Simulation summary

Mg3 Ni2 Si1 (Fd$\bar{3}$m, #227) was studied in r²SCAN, where its energy above hull equals 0.0 meV/atom, its cohesive energy equals 3.55 eV/atom, its states at Fermi level equals 0.42 per eV per atom, its unenhanced Sommerfeld coefficient equals 6.00 mJ/(mol K²) and its density equals 4.09 g/cm³.
amorphous Co$_{40}$Fe$_{40}$B$_{20}$ alloy was studied in r²SCAN (remark: a learned potential made the glass), where its vibrational entropy at 300 K equals 3.04 k_B per atom and its zero-point energy equals 48.4 meV/atom.